DFT results

Compound, Space group, System, Method, Remark, Result, lab value
Cu₂₃Ag₁₇, P1, -, r2SCAN, -, crystal density 9.75 g/cc; E_hull (compound itself excluded from the hull) 115 meV per atom; atomization energy per atom 3.34 eV per atom; density of states at the Fermi energy 0.28 per eV per atom, -
NiPd₆Sb₂, R3̄m, -, r2SCAN, elastically unstable, crystal density 10.6 g/cc, -
Sc₂WMn₆, I4₁/amd, -, PBEsol, -, crystal density 8.63 g/cc; E_hull (compound itself excluded from the hull) 48 meV per atom; density of states at the Fermi energy 1.11 per eV per atom, -
SbAsS₃, Pnma, -, r2SCAN+rVV10, -, crystal density 4.10 g/cc; E_hull (compound itself excluded from the hull) 51 meV per atom; atomization energy per atom 3.21 eV per atom, "SbAsS3 (getchellite, P21/c): density 4.02 g/cm³ (from X-ray cell)"
WFe₅P₃, Amm2, -, r2SCAN, -, crystal density 8.54 g/cc; E_hull (compound itself excluded from the hull) 51 meV per atom; atomization energy per atom 4.87 eV per atom; density of states at the Fermi energy 0.47 per eV per atom, -
WAl2, P6422, -, r2SCAN, -, crystal density 8.67 g/cc, -
Mg₀.₄₅Fe₀.₃₆Zr₀.₁₉ glass, -, -, r2SCAN, a learned potential made the glass; the alloy has partly unmixed, volumetric mass density 4.31 g/cc, -
CaYAlO4, I4mm, -, r2SCAN, -, crystal density 4.67 g/cc; E_hull (compound itself excluded from the hull) 16 meV per atom; atomization energy per atom 6.52 eV per atom, -
Ni₂SnPb₇, C2, -, r2SCAN, -, crystal density 10.34 g/cc; mean NN distance 2.769 Å; length of lattice vector a 6.482 Å; cell parameter along the b axis 12.90 Å; c lattice constant 6.477 Å; conventional unit-cell parameter β 91.45 degrees, -
BaAl₂Sb₂, P6₃/mmc, -, r2SCAN+rVV10, -, crystal density 4.58 g/cc; E_hull (compound itself excluded from the hull) 59 meV per atom; atomization energy per atom 3.64 eV per atom; density of states at the Fermi energy 0.01 per eV per atom, -
Pd₂S, P2₁2₁2, NSP calculation, r2SCAN+rVV10, -, crystal density 8.14 g/cc; atomization energy per atom 4.27 eV per atom; density of states at the Fermi energy 0.311 per eV per atom, -
amorphous Al₀.₆₇Ta₀.₃₃O₁.₈₃, -, -, r2SCAN+rVV10, a learned potential made the glass, mass per unit volume 5.274 g/cc; Young's modulus (Y) 137.629 GPa; avg. CN of cations 5.005; average distance between bonded atoms 1.882 Å; energy of formation -3.136 eV per atom, -
rock-salt CdS, Fm3̄m, -, r2SCAN, -, crystal density 5.92 g/cc; E_hull (compound itself excluded from the hull) 80 meV per atom; atomization energy per atom 2.74 eV per atom, "CdS (P63mc): cohesive energy 538 kJ/mol (heats of formation); CdS (wurtzite, zincblende): density 4.82 g/cm³ (300 K)"
La2CoIr3B4C2, P42/mcm, -, r2SCAN, -, crystal density 10.63 g/cc; mean NN distance 1.941 Å; length of lattice vector a 5.419 Å; c lattice constant 10.44 Å, -
Ti₂W, P3̄m1, -, r2SCAN+rVV10, -, crystal density 9.55 g/cc; E_hull (compound itself excluded from the hull) 51 meV per atom; atomization energy per atom 6.06 eV per atom; density of states at the Fermi energy 1.02 per eV per atom, -
amorphous In₀.₅₅Zn₀.₃₉Ga₀.₀₆O₁.₃₁, -, -, r2SCAN+rVV10, a learned potential made the glass, mass per unit volume 6.303 g/cc; Young's modulus (Y) 102.451 GPa; avg. CN of cations 4.941; average distance between bonded atoms 2.088 Å; energy of formation -1.699 eV per atom, -
C₉H₁₀P₂, P2₁, -, HSE06+D3, -, crystal density 1.252 g/cc; mean NN distance 1.174 Å; length of lattice vector a 5.154 Å; cell parameter along the b axis 10.33 Å; c lattice constant 9.060 Å; conventional unit-cell parameter β 97.72 degrees, -
PtSiSb2, P4/mmm, -, r2SCAN+rVV10, -, crystal density 8.49 g/cc; E_hull (compound itself excluded from the hull) 240 meV per atom; atomization energy per atom 4.29 eV per atom; density of states at the Fermi energy 0.39 per eV per atom, -
RbBa₂Sr₂Ca₂H₅S₄, I4/mmm, -, r2SCAN, -, crystal density 3.34 g/cc; atomization energy per atom 3.73 eV per atom, -
Mn₂Pd₃In, Cmmm, -, r2SCAN, -, crystal density 9.59 g/cc, -
hexagonal RbMnCl₃, P6₃/mmc, -, r2SCAN+U+rVV10, -, crystal density 3.16 g/cc, "density 3.1 g/cm³ (hexagonal, hexagonal BaTiO3 type, immersion)"
ZrOTe, P63mc, -, r2SCAN+D3(BJ), -, crystal density 6.644 g/cc; mean NN distance 2.407 Å; length of lattice vector a 3.640 Å; c lattice constant 10.23 Å; mean distance between the oxygen site and the 3 closest atoms 2.147 Å, -
MgCuZn₃, R3̄m, -, r2SCAN, -, crystal density 6.35 g/cc; E_hull (compound itself excluded from the hull) 71 meV per atom; atomization energy per atom 2.09 eV per atom; density of states at the Fermi energy 0.27 per eV per atom, -
Ag₂MnSiSe₄, Pmn2₁, -, r2SCAN, -, crystal density 5.15 g/cc; E_hull (compound itself excluded from the hull) 13 meV per atom; atomization energy per atom 3.45 eV per atom, -
Sc₆Ga₂O, Fm3̄m, -, r2SCAN+rVV10, -, crystal density 4.25 g/cc; E_hull (compound itself excluded from the hull) 48 meV per atom; atomization energy per atom 4.86 eV per atom; density of states at the Fermi energy 0.74 per eV per atom, -
Nb2KrF12, P-1, -, r2SCAN+rVV10, -, crystal density 3.63 g/cc; E_hull (compound itself excluded from the hull) 17 meV per atom; atomization energy per atom 4.31 eV per atom, -
Ti₃Cd, Pm3̄m, NSP calculation, r2SCAN+rVV10, -, crystal density 6.08 g/cc; atomization energy per atom 3.98 eV per atom; density of states at the Fermi energy 1.173 per eV per atom, -
scheelite-type AgTcO₄, -, -, r2SCAN, -, crystal density 5.52 g/cc; E_hull (compound itself excluded from the hull) -154 meV per atom; atomization energy per atom 4.64 eV per atom, -
GeAs₄STe₆, P3̄m1, -, r2SCAN+rVV10, -, crystal density 6.048 g/cc; mean NN distance 2.824 Å; length of lattice vector a 4.013 Å; c lattice constant 23.04 Å; mean distance between the arsenic site and the 6 closest atoms 2.842 Å, -
ScZr₂N₃, Immm, -, r2SCAN, -, crystal density 6.31 g/cc; E_hull (compound itself excluded from the hull) 2 meV per atom; atomization energy per atom 7.01 eV per atom; density of states at the Fermi energy 0.26 per eV per atom, -
UWO₆, P4, -, r2SCAN+U, -, crystal density 6.87 g/cc; E_hull (compound itself excluded from the hull) 33 meV per atom, -
Tl₃ScF₆, Fm3̄m, -, r2SCAN, -, crystal density 6.57 g/cc, -